First-principles data

Sc₃MgO (No. 8) by r2SCAN -> Sc 3d PDOS per atom integrated over occupied states 1.9, centre of gravity of the occupied Sc 3d states with respect to the Fermi energy -1.30 eV, O 2p PDOS per atom integrated over occupied states 5.0, centre of gravity of the occupied O 2p states with respect to the Fermi energy -6.63 eV
Sr₂LuSbO₆ (No. 12), on the lattice of Sr2LuBiO6 by PBEsol (remark: without LO-TO splitting) -> maximum zone-center phonon frequency (no LO-TO splitting) 683 1/cm